Tb2O2S (space group P-3m1)
functional: r²SCAN
lattice vibrational entropy at 50 K: 9.0 J/(mol K)
lattice vibrational entropy at 100 K: 33.0 J/(mol K)
lattice vibrational entropy at 200 K: 82.5 J/(mol K)
lattice vibrational entropy at 298 K: 121.5 J/(mol K)
lattice vibrational entropy at 600 K: 201.0 J/(mol K)
lattice vibrational entropy at 1000 K: 263.0 J/(mol K)

ordered RuSb1.5P0.5 (space group Pm)
functional: r²SCAN
lattice vibrational entropy at 50 K: 6.6 J/(mol K)
lattice vibrational entropy at 100 K: 27.0 J/(mol K)
lattice vibrational entropy at 200 K: 64.5 J/(mol K)
lattice vibrational entropy at 298 K: 91.2 J/(mol K)
lattice vibrational entropy at 600 K: 141.3 J/(mol K)
lattice vibrational entropy at 1000 K: 179.1 J/(mol K)

YNiSn (space group Pnma)
functional: r²SCAN
lattice vibrational entropy at 50 K: 12.3 J/(mol K)
lattice vibrational entropy at 100 K: 40.8 J/(mol K)
lattice vibrational entropy at 200 K: 84.0 J/(mol K)
lattice vibrational entropy at 298 K: 112.2 J/(mol K)
lattice vibrational entropy at 600 K: 163.5 J/(mol K)
lattice vibrational entropy at 1000 K: 201.3 J/(mol K)

Nd2HgO4 (space group C2/m)
functional: r²SCAN
lattice vibrational entropy at 50 K: 20.3 J/(mol K)
lattice vibrational entropy at 100 K: 58.8 J/(mol K)
lattice vibrational entropy at 200 K: 128.8 J/(mol K)
lattice vibrational entropy at 298 K: 183.4 J/(mol K)
lattice vibrational entropy at 600 K: 294.0 J/(mol K)
lattice vibrational entropy at 1000 K: 380.1 J/(mol K)

MnCoGe (space group P3m1)
functional: r²SCAN
lattice vibrational entropy at 50 K: 7.2 J/(mol K)
lattice vibrational entropy at 100 K: 28.2 J/(mol K)
lattice vibrational entropy at 200 K: 66.3 J/(mol K)
lattice vibrational entropy at 298 K: 93.0 J/(mol K)
lattice vibrational entropy at 600 K: 143.4 J/(mol K)
lattice vibrational entropy at 1000 K: 181.2 J/(mol K)

Ba2HfMoO6 (space group I4/mmm)
functional: r²SCAN+U
lattice vibrational entropy at 50 K: 18 J/(mol K)
lattice vibrational entropy at 100 K: 68 J/(mol K)
lattice vibrational entropy at 200 K: 164 J/(mol K)
lattice vibrational entropy at 298 K: 240 J/(mol K)
lattice vibrational entropy at 600 K: 396 J/(mol K)
lattice vibrational entropy at 1000 K: 519 J/(mol K)

CaPdSeO6 (space group P312)
functional: r²SCAN
lattice vibrational entropy at 50 K: 7.2 J/(mol K)
lattice vibrational entropy at 100 K: 29.7 J/(mol K)
lattice vibrational entropy at 200 K: 88.2 J/(mol K)
lattice vibrational entropy at 298 K: 144.0 J/(mol K)
lattice vibrational entropy at 600 K: 273.6 J/(mol K)
lattice vibrational entropy at 1000 K: 381.6 J/(mol K)

AgSc(SeO4)2 (space group C2/m)
functional: r²SCAN
lattice vibrational entropy at 50 K: 38 J/(mol K)
lattice vibrational entropy at 100 K: 97 J/(mol K)
lattice vibrational entropy at 200 K: 200 J/(mol K)
lattice vibrational entropy at 298 K: 281 J/(mol K)
lattice vibrational entropy at 600 K: 456 J/(mol K)
lattice vibrational entropy at 1000 K: 599 J/(mol K)

Sn4As3 (space group R-3m)
functional: r²SCAN+rVV10
lattice vibrational entropy at 50 K: 49.0 J/(mol K)
lattice vibrational entropy at 100 K: 128.8 J/(mol K)
lattice vibrational entropy at 200 K: 236.6 J/(mol K)
lattice vibrational entropy at 298 K: 303.8 J/(mol K)
lattice vibrational entropy at 600 K: 424.2 J/(mol K)
lattice vibrational entropy at 1000 K: 513.1 J/(mol K)

orthorhombic SiSe2 (space group Ibam)
functional: r²SCAN+rVV10
lattice vibrational entropy at 50 K: 19.2 J/(mol K)
lattice vibrational entropy at 100 K: 42.3 J/(mol K)
lattice vibrational entropy at 200 K: 77.1 J/(mol K)
lattice vibrational entropy at 298 K: 102.3 J/(mol K)
lattice vibrational entropy at 600 K: 150.9 J/(mol K)
lattice vibrational entropy at 1000 K: 188.4 J/(mol K)
measured: SiSe2 (phase not stated): standard entropy 94.2 J/(mol K) (298 K)

NdCrOS2 (space group C2/m)
functional: r²SCAN
lattice vibrational entropy at 50 K: 7.5 J/(mol K)
lattice vibrational entropy at 100 K: 30.0 J/(mol K)
lattice vibrational entropy at 200 K: 80.5 J/(mol K)
lattice vibrational entropy at 298 K: 120.5 J/(mol K)
lattice vibrational entropy at 600 K: 201.0 J/(mol K)
lattice vibrational entropy at 1000 K: 263.0 J/(mol K)

KRh2As2 (space group I4/mmm)
functional: r²SCAN
lattice vibrational entropy at 50 K: 19.0 J/(mol K)
lattice vibrational entropy at 100 K: 59.0 J/(mol K)
lattice vibrational entropy at 200 K: 126.0 J/(mol K)
lattice vibrational entropy at 298 K: 171.5 J/(mol K)
lattice vibrational entropy at 600 K: 256.0 J/(mol K)
lattice vibrational entropy at 1000 K: 319.0 J/(mol K)

NiHfCl6 (space group P-31c)
functional: r²SCAN+U+rVV10
lattice vibrational entropy at 50 K: 34.4 J/(mol K)
lattice vibrational entropy at 100 K: 94.4 J/(mol K)
lattice vibrational entropy at 200 K: 196.8 J/(mol K)
lattice vibrational entropy at 298 K: 268.0 J/(mol K)
lattice vibrational entropy at 600 K: 401.6 J/(mol K)
lattice vibrational entropy at 1000 K: 502.4 J/(mol K)

BaSnTeO6 (space group P-31c)
functional: r²SCAN
lattice vibrational entropy at 50 K: 19.8 J/(mol K)
lattice vibrational entropy at 100 K: 56.7 J/(mol K)
lattice vibrational entropy at 200 K: 126.9 J/(mol K)
lattice vibrational entropy at 298 K: 188.1 J/(mol K)
lattice vibrational entropy at 600 K: 321.3 J/(mol K)
lattice vibrational entropy at 1000 K: 430.2 J/(mol K)

La6RhO12 (space group R-3)
functional: r²SCAN
lattice vibrational entropy at 50 K: 36 J/(mol K)
lattice vibrational entropy at 100 K: 127 J/(mol K)
lattice vibrational entropy at 200 K: 314 J/(mol K)
lattice vibrational entropy at 298 K: 460 J/(mol K)
lattice vibrational entropy at 600 K: 762 J/(mol K)
lattice vibrational entropy at 1000 K: 998 J/(mol K)

CsPb (space group I41/acd)
functional: r²SCAN
lattice vibrational entropy at 50 K: 40.8 J/(mol K)
lattice vibrational entropy at 100 K: 71.4 J/(mol K)
lattice vibrational entropy at 200 K: 104.8 J/(mol K)
lattice vibrational entropy at 298 K: 124.6 J/(mol K)
lattice vibrational entropy at 600 K: 159.4 J/(mol K)
lattice vibrational entropy at 1000 K: 184.8 J/(mol K)